compound & space group & functional & reflectance at 450 nm [%] & reflectance at 550 nm [%] & reflectance at 633 nm [%] & reflectance at 650 nm [%] \\
\hline
HfNbGa6 & P4/mmm & DFT-r2SCAN & 59 & 54 & 52 & 52 \\
SrLaPt$_2$Zn$_2$ & P$\bar{3}$m1 & DFT-r2SCAN & 45 & 53 & 61 & 61 \\
Sr$_2$InSi$_2$ & P4/mbm & DFT-r2SCAN & 44 & 51 & 48 & 47 \\
BaPdAu & P$\bar{6}$m2 & DFT-r2SCAN & 42 & 37 & 38 & 38 \\
RhIr5 & P4/mmm & DFT-r2SCAN & 76 & 75 & 75 & 76 \\
TiSnSe$_2$ & P6$_3$/mmc & DFT-r2SCAN & 34 & 52 & 50 & 49 \\
La2YSe3 & P-3m1 & r2SCAN+rVV10 & 16 & 33 & 51 & 56 \\
Ca$_2$PtAl$_3$ & R$\bar{3}$m & DFT-r2SCAN & 62 & 67 & 67 & 68 \\
Mg$_2$Cu$_2$Ga$_3$ & C2/m & DFT-r2SCAN & 66 & 68 & 70 & 69 \\
Pd$_5$Ag$_5$Au$_2$ & C2/m & DFT-r2SCAN & 52 & 57 & 60 & 61 \\
Pd$_6$CuAg$_2$ & Fmmm & DFT-r2SCAN & 57 & 63 & 67 & 67 \\
TaNbB & Cmcm & DFT-r2SCAN & 47 & 49 & 50 & 51 \\
ScPdZn$_{11}$ & C2/m & DFT-r2SCAN & 59 & 56 & 62 & 63 \\
Sc$_2$OsRh & Fm$\bar{3}$m & DFT-r2SCAN & 39 & 34 & 56 & 59 \\
La$_4$IrPtAu$_2$ & P2/m & DFT-r2SCAN & 29 & 73 & 77 & 76 \\
Ta$_2$AuC & P6$_3$/mmc & DFT-r2SCAN & 45 & 48 & 54 & 55 \\
KIr2As2 & I4/mmm & DFT-r2SCAN & 42 & 40 & 36 & 35 \\
MoRu & Cmmm & DFT-r2SCAN & 65 & 63 & 65 & 65 \\
BaAuF & Cmcm & r2SCAN+rVV10 & 40 & 33 & 29 & 29 \\
NbPd2Pt2 & C2/m & DFT-r2SCAN & 65 & 61 & 59 & 59 \\
NbFe2Pt & P4/mmm & DFT-r2SCAN & 61 & 62 & 61 & 61 \\
CaCo$_2$P$_2$ & P$\bar{3}$m1 & DFT-r2SCAN & 50 & 58 & 55 & 56 \\
Y$_2$Ta$_2$C$_3$ & C2/m & DFT-r2SCAN & 37 & 44 & 41 & 41 \\
PdTi3Te6 & R-3 & DFT-r2SCAN & 43 & 43 & 41 & 43 \\